Calculated properties

compound	symmetry	theory	remark	result
Al7AsTe16O44	P1	r²SCANh	-	unit-cell volume (68 atoms) 985.3 Å³
zinc(II) selenide (ZnSe)	-	DFT-PBEsol	-	unit-cell volume (Z = 4) 179.5 Å³
Pd2Co5NiGe4	Fmm2	DFT (r2SCAN)	doubtful	unit-cell volume 630.4 Å³; number of formula units Z 4
LiIn2AsS2	I-4m2	PET-OMat-S (machine-learned potential)	-	unit-cell volume (12 atoms) 304.7 Å³; volume per atom 25.39 Å³
LiCa2Ta3O10	I-4m2, tetragonal	hybrid DFT (HSE06)	-	unit-cell volume 420.2 Å³; number of formula units Z 2; volume per atom 13.13 Å³
RhAl3	Pm-3n, cubic	DFT (r2SCAN)	-	unit-cell volume 115.6 Å³; number of formula units Z 2
MgTaRuPt	F-43m, cubic	vdW-DF3-opt2	-	unit-cell volume 249.6 Å³; number of atoms in the cell 16; volume per atom 15.60 Å³
CaYNi4	F-43m, cubic	DFT-PBE	-	unit-cell volume 370.8 Å³; number of formula units Z 4
Zr3GeN	Cmcm, orthorhombic	DFT (r2SCAN)	-	unit-cell volume 337.8 Å³; number of formula units Z 4; volume per atom 16.89 Å³
GaSbSe2Te	R3m, rhombohedral	DFT (LDA)	-	unit-cell volume (hexagonal axes) 365.8 Å³; number of atoms in the cell 15
quartz-type germania	-	PET-OMat (a learned potential that was trained on PBE), at its own relaxed structure and not DFT's	-	unit-cell volume 129.5 Å³; number of atoms in the cell 9
Ba3Zr3Sn2C2	P-4m2, tetragonal	RPBE	-	unit-cell volume 269.6 Å³; number of atoms in the cell 10; volume per atom 26.96 Å³
La2PdO4	Cmce, orthorhombic	DFT (r2SCAN)	-	unit-cell volume 422.5 Å³; number of atoms in the cell 28
LaPd6Si3	P21/m, monoclinic	DFT (r2SCAN)	-	unit-cell volume 335.6 Å³; number of atoms in the cell 20
Ge3Si3N8	C2, monoclinic	MACE-MPA-0 (machine-learned potential)	-	unit-cell volume 300.2 Å³; number of formula units Z 2; volume per atom 10.72 Å³
ScAuCu	P4/mmm, tetragonal	PET-MAD-S 1.6 (machine-learned potential)	-	unit-cell volume 100.6 Å³; number of atoms in the cell 6